Simulation summary

Formula, Space group, Theory, Result
InGa3Al4N6P2, #8, PBEsol, conventional cell volume 430.1 Å³; number of formula units Z 2; volume per atom 13.44 Å³
Pd4Sn, #65, HSE06, cell volume (10 atoms) 174.1 Å³
olivine-type Tm2ZnS4, -, OFR2, volume of the unit cell 631.4 Å³; number of atoms in the cell 28; volume per atom 22.55 Å³
CsFeTi2O6, Immm, r2SCAN+U, volume of the conventional unit cell 591.6 Å³; number of formula units Z 4
Nb6RhNi, #200, r2SCAN+rVV10, conventional cell volume 132.4 Å³; number of atoms in the cell 8
θ-dinickel silicide, -, PBEsol, unit cell volume (6 atoms) 63.77 Å³
Ba4La2AlInO2, I4/mmm, HISS, conventional cell volume (20 atoms) 605.7 Å³
CsRbLi2Cd2Te4, C222, HSE06, cell volume (20 atoms) 675.4 Å³
Ga2Al2BN5, #44, r²SCAN, volume of the conventional unit cell (20 atoms) 196.1 Å³
L21 NbRu2Al, -, PET-OMAD-S (machine-learned potential), unit cell volume (16 atoms) 229.6 Å³; volume per atom 14.35 Å³
Li2WO3(TeO3), P21/c, LDA, unit-cell volume (Z = 4) 455.6 Å³
La2Al3I12Cl3, P21, r²SCAN, volume of the unit cell 2673 Å³; number of atoms in the cell 40; volume per atom 66.82 Å³